{"formula": "CoHf5Zn4", "sg": "P4/mmm, No. 123", "xc": "PBEsol+DMFT", "Sommerfeld coefficient [mJ/(mol K²)]": 13.85}
{"formula": "SiTeV", "sg": "P4/nmm, No. 129", "xc": "r2SCAN+rVV10", "hull distance [meV/atom]": 150, "E_coh [eV/atom]": 4.46, "DOS at the Fermi level [per eV per atom]": 0.63, "γ_bare [mJ/(mol K²)]": 4.47, "ρ [g/cm^3]": 5.95, "formation enthalpy with spin-orbit coupling [eV/atom]": -0.367}
{"formula": "Mg7N16Ti9", "sg": "R-3m, No. 166", "xc": "r2SCAN, harmonic", "r2SCAN ratio of the top to the bottom of the first phonon gap (1 if gapless)": 1, "ZPVE (r²SCAN) [meV/atom]": 75.7, "S_vib(298 K, r2SCAN) [J/(mol K)]": 461}
{"formula": "Zr3TiBi4", "sg": "Pmmn", "xc": "r2SCAN+rVV10", "hull distance [meV/atom]": 84, "E_coh [eV/atom]": 4.50, "DOS at the Fermi level [per eV per atom]": 0.54, "γ_bare [mJ/(mol K²)]": 10.08, "ρ [g/cm^3]": 9.67, "formation enthalpy with spin-orbit coupling [eV/atom]": -0.350}
{"formula": "NbSe3Ta", "sg": "P21/m, No. 11", "xc": "r²SCAN", "hull distance [meV/atom]": 24, "E_coh [eV/atom]": 5.33, "DOS at the Fermi level [per eV per atom]": 0.32, "γ_bare [mJ/(mol K²)]": 3.75, "ρ [g/cm^3]": 8.24, "formation enthalpy with spin-orbit coupling [eV/atom]": -0.935}
{"formula": "OTi4Zn2", "sg": "Fd-3m, No. 227", "xc": "r²SCAN", "hull distance [meV/atom]": 37, "E_coh [eV/atom]": 4.47, "DOS at the Fermi level [per eV per atom]": 0.52, "γ_bare [mJ/(mol K²)]": 8.61, "ρ [g/cm^3]": 5.84}
{"formula": "BaSb2Zr", "sg": "R-3m, No. 166", "xc": "r2SCAN+rVV10", "hull distance [meV/atom]": 14, "E_coh [eV/atom]": 4.47, "DOS at the Fermi level [per eV per atom]": 0.19, "γ_bare [mJ/(mol K²)]": 1.80, "ρ [g/cm^3]": 6.09, "formation enthalpy with spin-orbit coupling [eV/atom]": -1.020}
{"formula": "Ni3O8Zn2", "sg": "P63mc, No. 186", "xc": "r2SCAN+U", "heat capacity at constant volume (50 K) [J/(mol K)]": 21, "heat capacity at constant volume (100 K) [J/(mol K)]": 72, "heat capacity at constant volume (200 K) [J/(mol K)]": 166, "heat capacity at constant volume (298 K) [J/(mol K)]": 228, "heat capacity at constant volume (600 K) [J/(mol K)]": 294, "heat capacity at constant volume (1000 K) [J/(mol K)]": 313}